Computed values

compound  symmetry  theory  result
Ru₂MgSi  Cmcm  r2SCAN  imaginary part of the interband dielectric function at 0.5 eV 46; imaginary part of the interband dielectric function at 0.75 eV 37; imaginary part of the interband dielectric function at 1 eV 23; imaginary part of the interband dielectric function at 1.25 eV 22; imaginary part of the interband dielectric function at 1.5 eV 23; imaginary part of the interband dielectric function at 2 eV 21
Nb₂Ta₃B₆  Cmmm  r2SCAN  imaginary part of the interband dielectric function at 3 eV 15; imaginary part of the interband dielectric function at 5 eV 12
GaRh₂Y₄  R3̄m  r2SCAN  imaginary part of the interband dielectric function at 3 eV 10; imaginary part of the interband dielectric function at 5 eV 11
Ni₃SrSi₂  P6₃/mmc  r2SCAN  imaginary part of the interband dielectric function at 3 eV 8.1; imaginary part of the interband dielectric function at 5 eV 6.4
AlCu₂SrSe₄  I4̄2m  r2SCAN  imaginary part of the interband dielectric function at 3 eV 4.6; imaginary part of the interband dielectric function at 5 eV 6.8
Zr₄C₂BiS  P6̄m2  r2SCAN  imaginary part of the interband dielectric function at 3 eV 9.6; imaginary part of the interband dielectric function at 5 eV 11
In₂Ni₄Sr₃  C2/m  r2SCAN  imaginary part of the interband dielectric function at 0.5 eV 66; imaginary part of the interband dielectric function at 0.75 eV 32; imaginary part of the interband dielectric function at 1 eV 18; imaginary part of the interband dielectric function at 1.25 eV 17; imaginary part of the interband dielectric function at 1.5 eV 16; imaginary part of the interband dielectric function at 2 eV 13
WV₁₂Si₃  Pmmm  r2SCAN  imaginary part of the interband dielectric function at 0.5 eV 134; imaginary part of the interband dielectric function at 0.75 eV 85; imaginary part of the interband dielectric function at 1 eV 66; imaginary part of the interband dielectric function at 1.25 eV 50; imaginary part of the interband dielectric function at 1.5 eV 39; imaginary part of the interband dielectric function at 2 eV 29
Cd₂EuSb₂  P3̄m1  r2SCAN+rVV10  imaginary part of the interband dielectric function at 3 eV 22; imaginary part of the interband dielectric function at 5 eV 8.3
Ni₇Ce₂P₄  Pmn2₁  r2SCAN  imaginary part of the interband dielectric function at 0.5 eV 68; imaginary part of the interband dielectric function at 0.75 eV 41; imaginary part of the interband dielectric function at 1 eV 32; imaginary part of the interband dielectric function at 1.25 eV 28; imaginary part of the interband dielectric function at 1.5 eV 25; imaginary part of the interband dielectric function at 2 eV 18
CuNiSc  Cmcm  r2SCAN  imaginary part of the interband dielectric function at 0.5 eV 90; imaginary part of the interband dielectric function at 0.75 eV 40; imaginary part of the interband dielectric function at 1 eV 24; imaginary part of the interband dielectric function at 1.25 eV 22; imaginary part of the interband dielectric function at 1.5 eV 24; imaginary part of the interband dielectric function at 2 eV 19
GaAuMn₄C₂  P6̄m2  r2SCAN  imaginary part of the interband dielectric function at 0.5 eV 48; imaginary part of the interband dielectric function at 0.75 eV 77; imaginary part of the interband dielectric function at 1 eV 45; imaginary part of the interband dielectric function at 1.25 eV 36; imaginary part of the interband dielectric function at 1.5 eV 30; imaginary part of the interband dielectric function at 2 eV 24
Mg8Ir2Pt  Immm  r2SCAN  imaginary part of the interband dielectric function at 3 eV 10; imaginary part of the interband dielectric function at 5 eV 3.4
Sr3Mg2Sn4  C2/m  r2SCAN  imaginary part of the interband dielectric function at 3 eV 18; imaginary part of the interband dielectric function at 5 eV 5.0
Nb₃B₄  Immm  r2SCAN  imaginary part of the interband dielectric function at 3 eV 16; imaginary part of the interband dielectric function at 5 eV 12
InPd₄Mg₃  I4/mmm  r2SCAN  imaginary part of the interband dielectric function at 0.5 eV 39; imaginary part of the interband dielectric function at 0.75 eV 11; imaginary part of the interband dielectric function at 1 eV 5.2; imaginary part of the interband dielectric function at 1.25 eV 3.5; imaginary part of the interband dielectric function at 1.5 eV 2.9; imaginary part of the interband dielectric function at 2 eV 5.2
Ca2RhIn6  P-3m1  r2SCAN  imaginary part of the interband dielectric function at 0.5 eV 90; imaginary part of the interband dielectric function at 0.75 eV 72; imaginary part of the interband dielectric function at 1 eV 59; imaginary part of the interband dielectric function at 1.25 eV 42; imaginary part of the interband dielectric function at 1.5 eV 26; imaginary part of the interband dielectric function at 2 eV 13
InBa  Cmmm  r2SCAN  imaginary part of the interband dielectric function at 3 eV 7.8; imaginary part of the interband dielectric function at 5 eV 4.6
Sn₂LaSb  P4/mmm  r2SCAN+rVV10  imaginary part of the interband dielectric function at 3 eV 13; imaginary part of the interband dielectric function at 5 eV 5.5
SnGa₄In₃  Pmmn  r2SCAN  imaginary part of the interband dielectric function at 3 eV 8.1; imaginary part of the interband dielectric function at 5 eV 1.7
BaSrAu  I4mm  r2SCAN+rVV10  imaginary part of the interband dielectric function at 3 eV 3.7; imaginary part of the interband dielectric function at 5 eV 4.0
NiMoTi₂  Fm3̄m  r2SCAN  imaginary part of the interband dielectric function at 0.5 eV 87; imaginary part of the interband dielectric function at 0.75 eV 70; imaginary part of the interband dielectric function at 1 eV 68; imaginary part of the interband dielectric function at 1.25 eV 50; imaginary part of the interband dielectric function at 1.5 eV 38; imaginary part of the interband dielectric function at 2 eV 25
Re₄V₅  I4/mmm  r2SCAN  imaginary part of the interband dielectric function at 3 eV 28; imaginary part of the interband dielectric function at 5 eV 16
Rh₆PrGe₄  P6̄m2  r2SCAN  imaginary part of the interband dielectric function at 0.5 eV 37; imaginary part of the interband dielectric function at 0.75 eV 44; imaginary part of the interband dielectric function at 1 eV 35; imaginary part of the interband dielectric function at 1.25 eV 28; imaginary part of the interband dielectric function at 1.5 eV 28; imaginary part of the interband dielectric function at 2 eV 21